Computed values

Ga₂Mg₂Se₅ (P3̄m1) by rev-vdW-DF2 => conventional cell volume 212.5 Å³, number of formula units Z 1
In₂MoO₅ (C2/c) by r2SCAN+U => conventional cell volume 406.7 Å³, number of atoms in the cell 32
C₂CsKPd (P3m1) by r²SCAN => conventional cell volume (5 atoms) 135.2 Å³
K2MnAgH6 (Fm-3m) by r²SCAN => conventional cell volume (Z = 4) 485.2 Å³